Simulation summary

When OsScNa2O6 (#12) is calculated with r2SCAN, the conventional cell volume (Z = 2) is 232.8 Å³. We ran PBEsol on Ga2NiCo2CuFe2 (#115) and found that its conventional cell volume is 90.92 Å³, its number of atoms in the cell is 8 and its volume per atom is 11.36 Å³. We ran r2SCAN on Li2Si(CN2)3 (P63/mcm) and found that its conventional cell volume (Z = 2) is 232.8 Å³ and its volume per atom is 9.700 Å³. We ran rigid-ion Morse (force field) on ZrMnO3 (#148) and found that its conventional cell volume (hexagonal axes) is 380.7 Å³ and its number of formula units Z is 6. We ran BEEF-vdW on NiRuP (#216) and found that its conventional cell volume is 157.4 Å³ and its number of atoms in the cell is 12. We ran PBEsol on ZnAs2 (Pa-3) and found that its conventional cell volume is 228.6 Å³, its number of formula units Z is 4 and its volume per atom is 19.05 Å³. When L21 AlMnCu2 is calculated with MACE-MPA-0 (a learned potential that was trained on PBE), at its own relaxed structure and not DFT's, the conventional cell volume is 209.9 Å³ and the number of formula units Z is 4. When rutile MgF2 (P42/mnm) is calculated with PET-OMat-S (machine-learned potential), the conventional cell volume is 68.16 Å³ and the number of atoms in the cell is 6.